Pb5SeTe4 (R-3m) was studied in MACE-MPA-0 (machine-learned potential), where its volume of the unit cell (hexagonal axes) equals 1030 Å³ and its number of formula units Z equals 3.
Mg2Ge2As3P (C2) was studied in DFT (r2SCAN), where its volume of the unit cell equals 383.5 Å³, its number of atoms in the cell equals 16 and its volume per atom equals 23.97 Å³.
Within DFT (r2SCAN), KLi2P (R-3m) is found to have a volume of the unit cell (hexagonal axes, 12 atoms) of 263.2 Å³.
Within DFT (PBEsol), TiTa2CoAl8 (Pmm2) is found to have a volume of the unit cell of 180.0 Å³, a number of formula units Z of 1 and a volume per atom of 15.00 Å³.